First-principles data

1. rhombohedral ordered Hg0.8Cd0.2S [R3m, #160]: PBEsol lowest optical-branch frequency at the BZ center (negative for an imaginary mode) 19.59 cm^-1, κ_lat ⊥ c at 300 K 1.588 W/(m·K)